Computed values

BaPdH₂ (space group R-3m)
functional: M06-2X
calculated band gap: 3.4 eV